DFT results

Hf8C5 in R-3m by SevenNet-l3i5 (machine-learned potential) => unit cell volume (hexagonal axes) 605.4 Å³, number of formula units Z 3
V2CAs in P6_3/mmc by DFT-LDA => unit-cell volume (8 atoms) 90.08 Å³, volume per atom 11.26 Å³